C17H12N2 in P-1; r2SCAN with spin–orbit coupling; r2SCAN gap with the coupling: 2.91 eV
rhombohedral Pb3Bi2Po2S4 in R-3m; r2SCAN with spin–orbit coupling; r2SCAN gap with the coupling: 0.00 eV
orthorhombic YAgSnS4 in Imma; r2SCAN with spin–orbit coupling; r2SCAN gap with the coupling: 0.37 eV
rhombohedral francium oxide in R-3m; r2SCAN with spin–orbit coupling; r2SCAN gap with the coupling: 1.07 eV
Sc11Sb3O24 in P1; r2SCAN with spin–orbit coupling; r2SCAN gap with the coupling: 3.65 eV
trigonal cesium aluminum tungstate in P-3m1; r2SCAN with spin–orbit coupling; r2SCAN gap with the coupling: 5.17 eV
monoclinic RbKPbS2 in C2/m; r2SCAN with spin–orbit coupling; r2SCAN gap with the coupling: 1.22 eV
CsK2HgCl5 in Immm; r2SCAN with spin–orbit coupling; r2SCAN gap with the coupling: 2.41 eV
triclinic C13H22N2O in P-1; r2SCAN with spin–orbit coupling; r2SCAN gap with the coupling: 4.89 eV
monoclinic KTl3In2I6 in C2/m; r2SCAN with spin–orbit coupling; r2SCAN gap with the coupling: 1.95 eV
C7H12N2O3 in P-1; r2SCAN with spin–orbit coupling; r2SCAN gap with the coupling: 4.32 eV
orthorhombic LiBaScS3 in Cmcm; r2SCAN with spin–orbit coupling; r2SCAN gap with the coupling: 1.80 eV
rhombohedral Ba2GaNbO6 in R-3m; r2SCAN with spin–orbit coupling; r2SCAN gap with the coupling: 3.58 eV
cubic strontium hexafluorotitanate in Fm-3m; r2SCAN with spin–orbit coupling; r2SCAN gap with the coupling: 5.46 eV
monoclinic CuZnCl3 in C2/m; r2SCAN with spin–orbit coupling; r2SCAN gap with the coupling: 1.90 eV
rhombohedral BaTa2O3(AsO4)2 in R-3m; r2SCAN with spin–orbit coupling; r2SCAN gap with the coupling: 3.24 eV